Formula	Symmetry	Theory	Result
CdBe<sub>4</sub>Te<sub>5</sub>	I-4m2, No. 119	r²SCAN+rVV10 shifted to the HSE06 gap	calculated onset above band gap 0.76 eV; onset of direct absorption at 10 per μm 3.44 eV; direct absorption at 589 nm 0.00 per μm; efficiency of an ideal solar cell 0.5 μm thick by direct absorption 2.6 %
K<sub>2</sub>AgPSe<sub>4</sub>	Fddd, No. 70	r²SCAN+rVV10 shifted to the HSE06 gap	calculated onset above band gap 0.36 eV; onset of direct absorption at 10 per μm 3.80 eV; direct absorption at 589 nm 0.00 per μm; efficiency of an ideal solar cell 0.5 μm thick by direct absorption 8.2 %
K<sub>2</sub>Re<sub>3</sub>Se<sub>6</sub>	C2/c, No. 15	r²SCAN shifted to the HSE06 gap	calculated onset above band gap 0.30 eV; onset of direct absorption at 10 per μm 2.70 eV; direct absorption at 589 nm 0.39 per μm; efficiency of an ideal solar cell 0.5 μm thick by direct absorption 16.6 %
BaPuBr<sub>6</sub>	R-3, No. 148	r²SCAN+rVV10 shifted to the HSE06 gap	calculated onset above band gap 0.01 eV; onset of direct absorption at 10 per μm 2.67 eV; direct absorption at 589 nm 0.00 per μm; efficiency of an ideal solar cell 0.5 μm thick by direct absorption 19.0 %
Na<sub>6</sub>GaAs<sub>3</sub>	P-1, No. 2	r²SCAN shifted to the HSE06 gap	calculated onset above band gap 0.05 eV; onset of direct absorption at 10 per μm 2.32 eV; direct absorption at 589 nm 6.4 per μm; efficiency of an ideal solar cell 0.5 μm thick by direct absorption 31.2 %
C<sub>16</sub>H<sub>20</sub>N<sub>2</sub>O<sub>8</sub>	P-1, No. 2	r²SCAN+rVV10 shifted to the HSE06 gap	calculated onset above band gap 0.18 eV; onset of direct absorption at 10 per μm 2.84 eV; direct absorption at 589 nm 0.00 per μm
LiNbO3-type PbZnO<sub>3</sub>	-	r²SCAN shifted to the HSE06 gap	calculated onset above band gap 0.76 eV; onset of direct absorption at 10 per μm 2.44 eV; direct absorption at 589 nm 3.8 per μm; efficiency of an ideal solar cell 0.5 μm thick by direct absorption 18.8 %
BaSr3N2H2	Cm	r²SCAN shifted to the HSE06 gap	calculated onset above band gap 0.11 eV; onset of direct absorption at 10 per μm 3.05 eV; direct absorption at 589 nm 0.00 per μm; efficiency of an ideal solar cell 0.5 μm thick by direct absorption 10.2 %